{"compound": "tetragonal HgMoNi2", "space_group": "P4/mmm, tetragonal", "method": "PBEsol+DMFT", "electronic heat capacity coefficient γ [mJ/(mol K²)]": 8.620}
{"compound": "tetragonal Fe2RuZn3", "space_group": "P4/mmm, tetragonal", "system": "lattice fixed to that of Fe2RuAl3", "method": "PBEsol+DMFT", "electronic heat capacity coefficient γ [mJ/(mol K²)]": 123.12}
{"compound": "tetragonal Zr2FeZn", "space_group": "P4/mmm, tetragonal", "method": "PBEsol+DMFT", "electronic heat capacity coefficient γ [mJ/(mol K²)]": 15.932}
{"compound": "RuSe2", "space_group": "P42/mnm", "method": "PBEsol+DMFT", "electronic heat capacity coefficient γ [mJ/(mol K²)]": 3.429}
{"compound": "cubic LiRhNiGa", "space_group": "F-43m, cubic", "method": "PBEsol+DMFT", "electronic heat capacity coefficient γ [mJ/(mol K²)]": 4.948}
{"compound": "Fe4CoPt3", "space_group": "P4/mmm", "system": "on the lattice of Fe4CoNi3", "method": "PBEsol+DMFT", "electronic heat capacity coefficient γ [mJ/(mol K²)]": 73.152}
{"compound": "FeAuSb4", "space_group": "P2/m", "method": "PBEsol+DMFT", "electronic heat capacity coefficient γ [mJ/(mol K²)]": 10.590}
{"compound": "hexagonal CoNiAs (10-10) surface", "space_group": "P-62m, hexagonal", "system": "d_slab = 5.2 Å", "method": "PBEsol+DMFT", "electronic heat capacity coefficient γ [mJ/(mol K²)]": 14.442}
{"compound": "tetragonal Hf5Fe4Ga", "space_group": "P4/mmm, tetragonal", "method": "PBEsol+DMFT", "electronic heat capacity coefficient γ [mJ/(mol K²)]": 29.16}
{"compound": "trigonal HfZrNbTe6", "space_group": "P3m1, trigonal", "method": "PBEsol+DMFT", "electronic heat capacity coefficient γ [mJ/(mol K²)]": 13.977}
{"compound": "tetragonal LaMo2B2N", "space_group": "I4/mmm, tetragonal", "method": "PBEsol+DMFT", "electronic heat capacity coefficient γ [mJ/(mol K²)]": 5.250}
{"compound": "trigonal V6N", "space_group": "P-31m, trigonal", "system": "lattice fixed to that of Ti6N", "method": "PBEsol+DMFT", "electronic heat capacity coefficient γ [mJ/(mol K²)]": 49.609}
{"compound": "tetragonal Cr2B (101) surface", "system": "d_slab = 6.5 Å", "method": "PBEsol+DMFT", "electronic heat capacity coefficient γ [mJ/(mol K²)]": 9.681}
{"compound": "trigonal Fe3Al2Sn", "space_group": "P-3m1, trigonal", "method": "PBEsol+DMFT", "electronic heat capacity coefficient γ [mJ/(mol K²)]": 31.038}
{"compound": "TiAgIn", "space_group": "C2/m", "system": "(100) surface, 7.1 Å film", "method": "PBEsol+DMFT", "electronic heat capacity coefficient γ [mJ/(mol K²)]": 13.860}
{"compound": "monoclinic Hf3V4N7", "space_group": "C2/m, monoclinic", "method": "PBEsol+DMFT", "electronic heat capacity coefficient γ [mJ/(mol K²)]": 13.80}
{"compound": "Co4PtRh3", "space_group": "R3m", "system": "at 10 GPa", "method": "PBEsol+DMFT", "electronic heat capacity coefficient γ [mJ/(mol K²)]": 86.08}
{"compound": "orthorhombic NiSnSb", "space_group": "Pmn21, orthorhombic", "method": "PBEsol+DMFT", "electronic heat capacity coefficient γ [mJ/(mol K²)]": 2.508}
{"compound": "tetragonal Hf2Ir2CoNiAl2", "space_group": "P-4m2, tetragonal", "system": "uniaxially strained by +2% along [100]", "method": "PBEsol+DMFT", "electronic heat capacity coefficient γ [mJ/(mol K²)]": 22.744}
{"compound": "Y5NiS4", "space_group": "I4/m", "method": "PBEsol+DMFT", "electronic heat capacity coefficient γ [mJ/(mol K²)]": 17.75}
{"compound": "monoclinic HfNi2Te3 (001) surface", "space_group": "C2/m, monoclinic", "system": "d_slab = 14.2 Å", "method": "PBEsol+DMFT", "electronic heat capacity coefficient γ [mJ/(mol K²)]": 21.582}
{"compound": "VTe2", "space_group": "P63mc", "system": "at 0.5 GPa", "method": "PBEsol+DMFT", "electronic heat capacity coefficient γ [mJ/(mol K²)]": 15.246}
{"compound": "orthorhombic NiCu3Ru5", "space_group": "Imm2, orthorhombic", "method": "PBEsol+DMFT", "electronic heat capacity coefficient γ [mJ/(mol K²)]": 27.063}
{"compound": "cubic MoFe4Au", "space_group": "F-43m, cubic", "system": "(001)-plane biaxial strain: +2%, cell clamped out of plane", "method": "PBEsol+DMFT", "electronic heat capacity coefficient γ [mJ/(mol K²)]": 98.82}